Computed values

According to HSE06, cubic Cu3Se4W in P-43m, cubic has a theoretical energy gap of 0.0 eV.
According to r2SCAN, HfZrSi2C4 in P3m1 (+3% biaxial strain in the (0001) plane) has an out-of-plane strain ε⊥ for the (0001) orientation of -1.806 %.
According to r²SCAN with HSE06 band edges, La on Mg's site in La2MgNiO6 in R-3 (remark: further charges may be stable) has a number of singly occupied orbitals in the +1 charge state of 0.00 and a number of singly occupied orbitals in the 0 charge state of 1.
At the r²SCAN+rVV10 level, the (210) face of tetragonal Ba2Bi2OSr2 in I4/mmm, tetragonal (top layer Ba2Bi2OSr2, then Ba2Bi2OSr2) shows an E_surf of 0.9 J/m².
According to HSE06, orthorhombic Fe2Mn2NiPd in Amm2, orthorhombic has a theoretical energy gap of 0.0 eV.
At the r2SCAN level, tetragonal Ag2GeMgS4 in I-4, tetragonal shows a root-mean-square displacement of Ag along one axis at 0 K of 0.056 Å, a root-mean-square displacement of Mg along one axis at 0 K of 0.061 Å, a root-mean-square displacement of Ge along one axis at 0 K of 0.042 Å and a root-mean-square displacement of S along one axis at 0 K of 0.055 Å.
At the HSE06 level, monoclinic AuCsPRb in P21/m, monoclinic shows a theoretical smallest direct gap of 1.40 eV, a theoretical Eg (with SOC) of 1.26 eV and a theoretical direct band gap with SOC of 1.33 eV.
According to r²SCAN+D3(BJ), SeO2 in C2/c (remark: doubtful: it relaxed to a cell whose proportions differ from the given one's by over 8%) has a lowest q = 0 optical phonon frequency ν_opt (minus sign if imaginary) of 118.9 1/cm.
According to r²SCAN+rVV10 with HSE06 band edges, a native bismuth interstitial in rhombohedral BiInSe3 in R3m, rhombohedral (remark: further charges may be stable) has a (+1/−1) thermodynamic transition level above the valence band edge of 1.18 eV and a (+1/−1) thermodynamic transition level below the conduction band edge of 0.04 eV.
According to r2SCAN, monoclinic Ag4AlIn2 in Cm, monoclinic has a number of electrons in occupied 4d states per Ag atom of 9.8, a silver 4d band centre (filled states only, Fermi level at zero) of -5.20 eV, a number of electrons in occupied 5s states per In atom of 1.2, an indium 5s band centre (filled states only, Fermi level at zero) of -5.59 eV, a number of electrons in occupied 5p states per In atom of 2.3 and an indium 5p band centre (filled states only, Fermi level at zero) of -3.93 eV.
According to r2SCAN, the Si(001)–Ta5Si3 interface, with segregated Pt has an interfacial energy γ of 1.13 J/m².
At the r²SCAN+rVV10 level, orthorhombic SiSe2(100) on top of orthorhombic SrZnO2(001) shows a work of separation of 0.29 J/m², a closest atomic contact across the interface of 2.80 Å and an interfacial dipole shift of 0.04 eV.
According to r²SCAN+rVV10 with HSE06 band edges, Mo(110) bonded to tetragonal zirconia-type ZrO2(001) has an Ec − EF at the interface of 1.24 eV.
At the PBEsol level, VMo3Cu4Al4 in I4mm (at 8 GPa) shows a lowest q = 0 optical phonon frequency ν_opt (minus sign if imaginary) of 13.71 1/cm.
According to r²SCAN+rVV10, tetragonal ordered Ba0.25Ca0.75S in P4/mmm, tetragonal has a hull distance of 92 meV atom⁻¹, an atomization energy per atom of 5.03 eV per atom and a ρ of 3.12 g/cm³.
At the r²SCAN+rVV10 level, monoclinic CuSe4Te in P2/c, monoclinic shows a single-crystal elastic constant C11 of 46.8 GPa, a single-crystal elastic constant C12 of 22.8 GPa, a single-crystal elastic constant C13 of 29.6 GPa, a single-crystal elastic constant C22 of 64.7 GPa, a single-crystal elastic constant C23 of 27.7 GPa and a single-crystal elastic constant C33 of 52.5 GPa.